{"compound": "Au₂Cs₆IBr₃", "space_group": "C2/m, #12", "method": "r²SCAN+rVV10", "zz component of the I electric-field-gradient tensor in its principal axis system [×10²¹ V/m²]": -1.11, "I quadrupolar asymmetry parameter η_Q": 0.73, "unsigned quadrupole coupling constant (QCC) of I [MHz]": 18.4, "highest-frequency I NQR line [MHz]": 5.10}
{"compound": "NaPbBi intermetallic", "space_group": "Cmc2₁, #36", "method": "r²SCAN+rVV10", "zz component of the Bi electric-field-gradient tensor in its principal axis system [×10²¹ V/m²]": 18.7, "Bi quadrupolar asymmetry parameter η_Q": 0.12, "unsigned quadrupole coupling constant (QCC) of Bi [MHz]": 191, "highest-frequency Bi NQR line [MHz]": 31.8}
{"compound": "C₂₀H₁₆Br₂Fe₂", "space_group": "P2₁/c, #14", "method": "r²SCAN+rVV10", "zz component of the Fe electric-field-gradient tensor in its principal axis system [×10²¹ V/m²]": 11.8, "Fe quadrupolar asymmetry parameter η_Q": 0.02, "zz component of the Br electric-field-gradient tensor in its principal axis system [×10²¹ V/m²]": 75.2, "Br quadrupolar asymmetry parameter η_Q": 0.03, "unsigned quadrupole coupling constant (QCC) of Br [MHz]": 562, "highest-frequency Br NQR line [MHz]": 281}
{"compound": "manganese aluminum titanium oxide (MnAl₂TiO₆)", "space_group": "R3, #146", "method": "r²SCAN+U", "zz component of the Mn electric-field-gradient tensor in its principal axis system [×10²¹ V/m²]": 5.23, "Mn quadrupolar asymmetry parameter η_Q": 0.00, "unsigned quadrupole coupling constant (QCC) of Mn [MHz]": 41.7, "highest-frequency Mn NQR line [MHz]": 12.5, "zz component of the Ti electric-field-gradient tensor in its principal axis system [×10²¹ V/m²]": 3.69, "Ti quadrupolar asymmetry parameter η_Q": 0.00}
{"compound": "Sr₂SiN₂", "space_group": "Cmce, #64", "method": "r2SCAN meta-GGA", "zz component of the Si electric-field-gradient tensor in its principal axis system [×10²¹ V/m²]": 7.97, "Si quadrupolar asymmetry parameter η_Q": 0.31}
{"compound": "LaYSc2Se4", "space_group": "P2/m", "method": "r2SCAN meta-GGA", "zz component of the La electric-field-gradient tensor in its principal axis system [×10²¹ V/m²]": -1.43, "La quadrupolar asymmetry parameter η_Q": 0.67, "unsigned quadrupole coupling constant (QCC) of La [MHz]": 7.11, "highest-frequency La NQR line [MHz]": 1.45, "zz component of the Y electric-field-gradient tensor in its principal axis system [×10²¹ V/m²]": -0.57, "Y quadrupolar asymmetry parameter η_Q": 0.39}
{"compound": "Ca₃IrC₃N₃", "space_group": "P6₃/m, #176", "method": "r2SCAN meta-GGA", "zz component of the Ca electric-field-gradient tensor in its principal axis system [×10²¹ V/m²]": 2.19, "Ca quadrupolar asymmetry parameter η_Q": 0.50, "unsigned quadrupole coupling constant (QCC) of Ca [MHz]": 2.16, "highest-frequency Ca NQR line [MHz]": 0.450}
{"compound": "copper nickel aluminum fluoride (CuNiAlF₆)", "space_group": "P3̄1c, #163", "method": "r²SCAN+U", "zz component of the F electric-field-gradient tensor in its principal axis system [×10²¹ V/m²]": -7.77, "F quadrupolar asymmetry parameter η_Q": 0.28}
{"compound": "Ba₆Si₂I₃Cl", "space_group": "C2/m, #12", "method": "r²SCAN+rVV10", "zz component of the Si electric-field-gradient tensor in its principal axis system [×10²¹ V/m²]": 0.90, "Si quadrupolar asymmetry parameter η_Q": 0.54, "zz component of the Cl electric-field-gradient tensor in its principal axis system [×10²¹ V/m²]": -2.12, "Cl quadrupolar asymmetry parameter η_Q": 0.17, "unsigned quadrupole coupling constant (QCC) of Cl [MHz]": 4.18, "highest-frequency Cl NQR line [MHz]": 2.10}
{"compound": "lanthanum gold carbide (La₃AuC)", "space_group": "C2/m, #12", "method": "r2SCAN meta-GGA", "zz component of the C electric-field-gradient tensor in its principal axis system [×10²¹ V/m²]": 0.08, "C quadrupolar asymmetry parameter η_Q": 0.83}
{"compound": "NiCuZn₂ intermetallic", "space_group": "Cmmm, #65", "method": "r2SCAN meta-GGA", "zz component of the Ni electric-field-gradient tensor in its principal axis system [×10²¹ V/m²]": 1.24, "Ni quadrupolar asymmetry parameter η_Q": 0.17, "unsigned quadrupole coupling constant (QCC) of Ni [MHz]": 4.85, "highest-frequency Ni NQR line [MHz]": 2.44, "zz component of the Cu electric-field-gradient tensor in its principal axis system [×10²¹ V/m²]": -2.35, "Cu quadrupolar asymmetry parameter η_Q": 0.46}
{"compound": "tantalum gallium silicide (Ta₄GaSi)", "space_group": "P4/mcc, #124", "method": "r2SCAN meta-GGA", "zz component of the Ta electric-field-gradient tensor in its principal axis system [×10²¹ V/m²]": 10.3, "Ta quadrupolar asymmetry parameter η_Q": 0.47, "unsigned quadrupole coupling constant (QCC) of Ta [MHz]": 793, "highest-frequency Ta NQR line [MHz]": 166, "zz component of the Ga electric-field-gradient tensor in its principal axis system [×10²¹ V/m²]": 6.83, "Ga quadrupolar asymmetry parameter η_Q": 0.00}
{"compound": "Ag₂CsI₂Cl", "space_group": "Cmcm, #63", "method": "r²SCAN+rVV10", "zz component of the Cs electric-field-gradient tensor in its principal axis system [×10²¹ V/m²]": 5.22, "Cs quadrupolar asymmetry parameter η_Q": 0.21, "unsigned quadrupole coupling constant (QCC) of Cs [MHz]": 0.433, "highest-frequency Cs NQR line [MHz]": 0.092, "zz component of the Ag electric-field-gradient tensor in its principal axis system [×10²¹ V/m²]": 5.20, "Ag quadrupolar asymmetry parameter η_Q": 0.83}
{"compound": "magnesium nickel germanide (MgNiGe)", "space_group": "Pnma, #62", "method": "r2SCAN meta-GGA", "zz component of the Mg electric-field-gradient tensor in its principal axis system [×10²¹ V/m²]": -0.90, "Mg quadrupolar asymmetry parameter η_Q": 0.50, "unsigned quadrupole coupling constant (QCC) of Mg [MHz]": 4.32, "highest-frequency Mg NQR line [MHz]": 1.24, "zz component of the Ni electric-field-gradient tensor in its principal axis system [×10²¹ V/m²]": 3.01, "Ni quadrupolar asymmetry parameter η_Q": 0.69}
{"compound": "lanthanum aluminum telluride (La₅Al₂Te₂)", "space_group": "Cmce, #64", "method": "r²SCAN+rVV10", "zz component of the Al electric-field-gradient tensor in its principal axis system [×10²¹ V/m²]": 0.69, "Al quadrupolar asymmetry parameter η_Q": 0.91, "unsigned quadrupole coupling constant (QCC) of Al [MHz]": 2.45, "highest-frequency Al NQR line [MHz]": 0.658, "zz component of the Te electric-field-gradient tensor in its principal axis system [×10²¹ V/m²]": 0.54, "Te quadrupolar asymmetry parameter η_Q": 0.90}
{"compound": "nickel ruthenium germanide (NiRuGe₄)", "space_group": "I4/mcm, #140", "method": "r2SCAN meta-GGA", "zz component of the Ni electric-field-gradient tensor in its principal axis system [×10²¹ V/m²]": -3.36, "Ni quadrupolar asymmetry parameter η_Q": 0.00, "unsigned quadrupole coupling constant (QCC) of Ni [MHz]": 13.2, "highest-frequency Ni NQR line [MHz]": 6.59, "zz component of the Ru electric-field-gradient tensor in its principal axis system [×10²¹ V/m²]": 0.99, "Ru quadrupolar asymmetry parameter η_Q": 0.00}
{"compound": "Sm3Ru", "space_group": "Pnma", "method": "r2SCAN meta-GGA", "zz component of the Ru electric-field-gradient tensor in its principal axis system [×10²¹ V/m²]": 5.31, "Ru quadrupolar asymmetry parameter η_Q": 0.79, "unsigned quadrupole coupling constant (QCC) of Ru [MHz]": 59.0, "highest-frequency Ru NQR line [MHz]": 16.2}
{"compound": "Zn2SeS", "space_group": "P-4m2", "method": "r2SCAN meta-GGA", "zz component of the Zn electric-field-gradient tensor in its principal axis system [×10²¹ V/m²]": -0.46, "Zn quadrupolar asymmetry parameter η_Q": 0.81, "unsigned quadrupole coupling constant (QCC) of Zn [MHz]": 1.34, "highest-frequency Zn NQR line [MHz]": 0.367, "zz component of the Se electric-field-gradient tensor in its principal axis system [×10²¹ V/m²]": 3.17, "Se quadrupolar asymmetry parameter η_Q": 0.00}
{"compound": "LaBi2O4I", "space_group": "P4/mmm", "method": "r2SCAN meta-GGA", "zz component of the La electric-field-gradient tensor in its principal axis system [×10²¹ V/m²]": -10.4, "La quadrupolar asymmetry parameter η_Q": 0.00, "unsigned quadrupole coupling constant (QCC) of La [MHz]": 51.9, "highest-frequency La NQR line [MHz]": 11.1, "zz component of the Bi electric-field-gradient tensor in its principal axis system [×10²¹ V/m²]": -15.8, "Bi quadrupolar asymmetry parameter η_Q": 0.00}
{"compound": "Ba₂Au₃Zn₂ intermetallic", "space_group": "Cmcm, #63", "method": "r2SCAN meta-GGA", "zz component of the Zn electric-field-gradient tensor in its principal axis system [×10²¹ V/m²]": 3.64, "Zn quadrupolar asymmetry parameter η_Q": 0.63, "unsigned quadrupole coupling constant (QCC) of Zn [MHz]": 10.7, "highest-frequency Zn NQR line [MHz]": 3.02}
{"compound": "HfCoAl", "space_group": "P-62m", "method": "r2SCAN meta-GGA", "zz component of the Hf electric-field-gradient tensor in its principal axis system [×10²¹ V/m²]": 11.6, "Hf quadrupolar asymmetry parameter η_Q": 0.46, "unsigned quadrupole coupling constant (QCC) of Hf [MHz]": 942, "highest-frequency Hf NQR line [MHz]": 197, "zz component of the Al electric-field-gradient tensor in its principal axis system [×10²¹ V/m²]": 1.07, "Al quadrupolar asymmetry parameter η_Q": 0.20}
{"compound": "LaAl3AmO7", "space_group": "P21", "method": "r2SCAN meta-GGA", "zz component of the La electric-field-gradient tensor in its principal axis system [×10²¹ V/m²]": -16.2, "La quadrupolar asymmetry parameter η_Q": 0.17, "unsigned quadrupole coupling constant (QCC) of La [MHz]": 80.5, "highest-frequency La NQR line [MHz]": 17.2}
{"compound": "copper oxide (CuO)", "space_group": "I4/m, #87", "method": "r²SCAN+U", "zz component of the Cu electric-field-gradient tensor in its principal axis system [×10²¹ V/m²]": -9.69, "Cu quadrupolar asymmetry parameter η_Q": 0.16, "unsigned quadrupole coupling constant (QCC) of Cu [MHz]": 51.5, "highest-frequency Cu NQR line [MHz]": 25.9, "zz component of the O electric-field-gradient tensor in its principal axis system [×10²¹ V/m²]": 2.36, "O quadrupolar asymmetry parameter η_Q": 0.26}
{"compound": "Ti₇SiN₈", "space_group": "Fm3̄m, #225", "method": "r2SCAN meta-GGA", "zz component of the Si electric-field-gradient tensor in its principal axis system [×10²¹ V/m²]": 0.00}
{"compound": "thallium zinc rhodium fluoride (TlZnRhF₆)", "space_group": "Imma, #74", "method": "r2SCAN meta-GGA", "zz component of the Tl electric-field-gradient tensor in its principal axis system [×10²¹ V/m²]": -4.95, "Tl quadrupolar asymmetry parameter η_Q": 0.29, "zz component of the Zn electric-field-gradient tensor in its principal axis system [×10²¹ V/m²]": -3.73, "Zn quadrupolar asymmetry parameter η_Q": 0.00, "unsigned quadrupole coupling constant (QCC) of Zn [MHz]": 11.0, "highest-frequency Zn NQR line [MHz]": 3.30}
{"compound": "ScPa3N6", "space_group": "Cmc21", "method": "r2SCAN meta-GGA", "zz component of the Sc electric-field-gradient tensor in its principal axis system [×10²¹ V/m²]": 6.96, "Sc quadrupolar asymmetry parameter η_Q": 0.93, "unsigned quadrupole coupling constant (QCC) of Sc [MHz]": 37.0, "highest-frequency Sc NQR line [MHz]": 7.19}
{"compound": "NdK₃Si₂O₇", "space_group": "P6₃/mcm, #193", "method": "r2SCAN meta-GGA", "zz component of the Si electric-field-gradient tensor in its principal axis system [×10²¹ V/m²]": 2.55, "Si quadrupolar asymmetry parameter η_Q": 0.07}
{"compound": "BaScBi₃ intermetallic", "space_group": "Pbcm, #57", "method": "r²SCAN+rVV10", "zz component of the Ba electric-field-gradient tensor in its principal axis system [×10²¹ V/m²]": -2.96, "Ba quadrupolar asymmetry parameter η_Q": 0.09, "unsigned quadrupole coupling constant (QCC) of Ba [MHz]": 16.9, "highest-frequency Ba NQR line [MHz]": 8.46, "zz component of the Sc electric-field-gradient tensor in its principal axis system [×10²¹ V/m²]": -1.57, "Sc quadrupolar asymmetry parameter η_Q": 0.98}
{"compound": "rubidium cadmium zinc fluoride (Rb₂Cd₃ZnF₁₂)", "space_group": "R3̄m, #166", "method": "r2SCAN meta-GGA", "zz component of the Rb electric-field-gradient tensor in its principal axis system [×10²¹ V/m²]": -1.25, "Rb quadrupolar asymmetry parameter η_Q": 0.00, "unsigned quadrupole coupling constant (QCC) of Rb [MHz]": 4.04, "highest-frequency Rb NQR line [MHz]": 2.02, "zz component of the Cd electric-field-gradient tensor in its principal axis system [×10²¹ V/m²]": -3.46, "Cd quadrupolar asymmetry parameter η_Q": 0.79}
{"compound": "iron gallium vanadium oxide (FeGa₂VO₆)", "space_group": "C2/c, #15", "method": "r²SCAN+U", "zz component of the V electric-field-gradient tensor in its principal axis system [×10²¹ V/m²]": 1.64, "V quadrupolar asymmetry parameter η_Q": 0.56, "unsigned quadrupole coupling constant (QCC) of V [MHz]": 2.06, "highest-frequency V NQR line [MHz]": 0.426}
{"compound": "Y2Rh12Si7", "space_group": "P-3", "method": "r2SCAN meta-GGA", "zz component of the Y electric-field-gradient tensor in its principal axis system [×10²¹ V/m²]": -1.45, "Y quadrupolar asymmetry parameter η_Q": 0.00}
{"compound": "Sr2YPaP4", "space_group": "P2/m", "method": "r²SCAN+rVV10", "zz component of the Y electric-field-gradient tensor in its principal axis system [×10²¹ V/m²]": 1.77, "Y quadrupolar asymmetry parameter η_Q": 0.63}